DFT results

At the r2SCAN with spin–orbit coupling level, holes in tetragonal calcium peroxide (space group I4/mmm, no. 139) shows a Seebeck coefficient at 300 K (doping 1e+18 per cm³) of 734 μV/K, a Seebeck coefficient at 300 K (doping 1e+19 per cm³) of 536 μV/K, a Seebeck coefficient at 300 K (doping 1e+20 per cm³) of 338 μV/K and a Seebeck coefficient at 300 K (doping 1e+21 per cm³) of 150 μV/K.